Computed values

Compound	Space group	Case	Functional	Remark	Result
LaIrSbO₆(11-20) slab	P312	5.3 Å film	HSE06	-	surface ionization energy 6.58 eV
Ti₇In	Fm-3m	-	HSE06	doubtful: the average over energy may be far from the value at the Fermi level itself, and can even change the other way	density of states within about 0.2 eV of the Fermi energy 0.883 states/eV per atom
Zr₂NiPt	Amm2	-	r2SCAN	-	ε2^inter(3 eV) 15; ε2^inter(5 eV) 11
CaTh₂Sc	R-3m	-	r2SCAN	-	ρ_calc 7.19 g/cm³; energy above the convex hull of competing phases 142 meV atom⁻¹; cohesive energy of the solid 4.36 eV atom⁻¹; D(EF) 1.55 per eV per atom
BaYSn	P4/nmm	-	r2SCAN	-	electric field gradient (EFG) Vzz at tin nuclei 3.16 ×10²¹ V/m²; electric field gradient asymmetry η at the tin nucleus 0.00
SrAu₂SnSe₄	I222	-	mBJ	-	hole conductivity effective mass (directional harmonic mean) 0.684 m_e
Ta₅Al₃	I4/mcm	-	PET-MAD-S 1.6 (machine-learned potential)	-	enthalpy of formation -0.28 eV atom⁻¹
NbCoNiCu	Pmmm	-	PBEsol+SOC	-	calculated energy band gap 0.00 eV
Sr₂Pt₄CuAl₃	P-4m2	-	r2SCAN	-	real dielectric function ε1(633 nm) -6.9; dielectric loss factor ε″ at 633 nm wavelength 14
Mo₂SeS₃	P3m1	-	r2SCAN+rVV10	-	percentage change in lattice constant a for a volume change of 1% 0.11; Δc/c0 in percent at a ΔV/V0 of 1% 0.78
Zn3MnFe8O16	R3m	-	r2SCAN+U	-	calculated energy band gap 1.57 eV
TiNiAu	I4mm	-	r2SCAN	-	unscreened Drude plasma energy 3.85 eV; minimum principal-axis bare plasma energy ħω_p,min 2.68 eV; lowest plasmon excitation energy 12.38 eV; threshold photon energy ħω_ib for interband absorption 0.44 eV; solar absorptance of an opaque sample 48 %; T_lum (film thickness 10 nm) 16 %
Co₇O₂(AsO₆)(AsO₄)	Imma	-	r2SCAN+U	-	number of electrons in occupied 2p states per O atom 5.1; occupied O 2p band centre relative to the VBM -4.06 eV
AlGaAs₂(001) [zincblende (100)]/silver zinc tin sulfide (001) interface	-	-	r2SCAN+rVV10	-	W_sep 1.13 J m-2; minimum atom–atom distance between film and substrate 2.45 Å; interfacial dipole shift 0.472 eV
Li₄SO₃H₄	Pm	-	HSE06	-	ρ_calc 1.613 g/cm³; mean distance to the closest neighbouring atom 1.375 Å; lattice constant a 4.681 Å; unit-cell parameter b 5.261 Å; c 4.708 Å; interaxial angle β in the conventional cell 96.60 degrees
SrPdAl₁₁	C2/m	-	r2SCAN	-	electric field gradient (EFG) Vzz at strontium nuclei -1.11 ×10²¹ V/m²; electric field gradient asymmetry η at the strontium nucleus 0.76; Sr quadrupolar coupling magnitude 8.21 MHz; max. NQR freq. (Sr) 1.30 MHz
AmMg₃P₃	P6₃/mmc	-	r2SCAN	-	spectral position of the reflectivity minimum 550 nm; reflectivity at the dip 20 %
Co₂TcTe₄	C2/m	-	r2SCAN+rVV10	-	exfoliation energy 23.1 meV Å⁻²
MgAs₄	P4₁2₁2	Se substituting for As (Se_{As}), site 8b at 0.02 0.9 0.13	r2SCAN with HSE06 band edges	-	(+1/0) level relative to the valence band maximum 1.02 eV; (+1/0) level's depth below the conduction band minimum 0.45 eV; (0/-1) level relative to the valence band maximum 1.36 eV; (0/-1) level's depth below the conduction band minimum 0.11 eV
ZrTiBi(110) slab	I4/mmm	top layer ZrBi, then Ti	r2SCAN	-	work function φ 3.67 eV
HfNbMnFe	P4mm	-	r2SCAN	-	mean net atomic charge of Hf from Bader analysis 1.21 e; mean net atomic charge of Nb from Bader analysis 0.76 e; mean net atomic charge of Mn from Bader analysis -0.92 e; mean net atomic charge of Fe from Bader analysis -1.05 e
Sr₃Si₂B₆O₁₆	P-1	-	r2SCAN	-	rigidity modulus 56.2 GPa; Young's modulus (Y) 141 GPa; Poisson's ratio 0.25; ρ_calc 3.72 g/cm³; K 92.0 GPa; universal anisotropy 0.83
VMo₂CrO₆	R3	neutral missing vanadium atom (Va_{V}), 40-atom cell, from the pure elements	PBEsol	-	defect formation enthalpy ΔHf 2.26 eV
ScAlCO	P63mc	B on C's site, in the growth that favours it most	r2SCAN with HSE06 band edges	-	formation energy at the VBM for charge state +1 1.88 eV; formation energy at the VBM for charge state 0 2.12 eV; formation energy at the VBM for charge state -1 2.96 eV
Ag₃GaAl	Cmcm	-	r2SCAN	-	Ag-4d N(EF) per eV per Ag atom 0.046; Ga-4s N(EF) per eV per Ga atom 0.11; Ga-4p N(EF) per eV per Ga atom 0.32; Al-3p N(EF) per eV per Al atom 0.32
HgBeSe₂	Pna2₁	F substituting for Se (F_{Se}), site 4a at 0.05 0.6 0.67, in the growth that favours it most	r2SCAN with HSE06 band edges	-	formation energy ΔEf with the Fermi level at the center of the bandgap 1.44 eV
CaPd₂Sn₂	C2/m	-	r2SCAN	-	electric field gradient (EFG) Vzz at calcium nuclei -3.06 ×10²¹ V/m²; electric field gradient asymmetry η at the calcium nucleus 0.27; Ca quadrupolar coupling magnitude 3.02 MHz; max. NQR freq. (Ca) 0.642 MHz; electric field gradient (EFG) Vzz at palladium nuclei 5.74 ×10²¹ V/m²; electric field gradient asymmetry η at the palladium nucleus 0.73
LiBeSb	P63mc	-	r2SCAN	signs depend on the cell's orientation	piezoelectric strain coefficient d15 0.3 pC/N; piezoelectric strain coefficient d31 -2.6 pC/N; piezoelectric strain coefficient d33 6.7 pC/N
Cs₂KAs	P6₃/mmc	-	r2SCAN+rVV10	-	root-mean-square displacement of Cs along one axis at 298 K 0.191 Å; root-mean-square displacement of K along one axis at 298 K 0.202 Å; root-mean-square displacement of As along one axis at 298 K 0.156 Å
Ba₂Pd₄GeSb₃	P-4m2	-	r2SCAN	-	ρ_calc 7.97 g/cm³
VMoO₅	P4/n	-	r2SCAN+U+rVV10	-	net spin moment 0.00 μB per atom
Ba₂Nb₁₅O₃₂	R-3	neutral missing Ba atom (v_{Ba}), Ba-rich	r2SCAN	-	formation energy before geometry optimization 5.74 eV